vanadium niobium tantalum carbide (VNb2TaC4) in Pmm2 was studied in PET-OMat-S (machine-learned potential), where its unit-cell volume equals 86.91 Å³ and its number of atoms in the cell equals 8. Within r2SCAN, Ca2RhGa in P21/m is found to have a unit cell volume of 196.2 Å³ and a number of formula units Z of 2. AgInSnSe3 in Cmcm was studied in r2SCAN+rVV10, where its volume of the conventional unit cell equals 594.0 Å³ and its number of atoms in the cell equals 24. Within r2SCAN+rVV10, Be2AlSbTe2 in Pmmm is found to have a volume of the unit cell of 371.9 Å³, a number of atoms in the cell of 12 and a volume per atom of 30.99 Å³. Within r2SCAN, the Ti-Sn compound Ti7Sn4 in P63/mmc is found to have a volume of the conventional unit cell of 419.8 Å³ and a number of formula units Z of 2. Within r2SCAN, Nb2InC MAX phase is found to have a cell volume of 126.5 Å³ and a number of formula units Z of 2. Bi2SnTe4 in R-3m was studied in r2SCAN+rVV10, where its unit cell volume (hexagonal axes) equals 714.8 Å³ and its number of atoms in the cell equals 21. Within r2SCAN+D4, TaIBr3 in Immm is found to have a unit cell volume of 638.0 Å³ and a number of atoms in the cell of 20. Within LDA, β-TiIr in Pm-3m is found to have a cell volume V (Z = 1) of 28.84 Å³ and a volume per atom of 14.42 Å³. Within r2SCAN, the Ni-Rh-Pt compound Ni2Rh5Pt2 in C2/m is found to have a cell volume (18 atoms) of 244.6 Å³. vacancy-ordered double perovskite Rb2PtCl6 was studied in CHGNet 0.3.0 (machine-learned potential), where its volume of the conventional unit cell equals 1050 Å³, its number of formula units Z equals 4 and its volume per atom equals 29.17 Å³. Within MACE-MPA-0 (machine-learned potential), chromium iron selenide (CrFe3Se4) in P-43m is found to have a cell volume (8 atoms) of 154.9 Å³.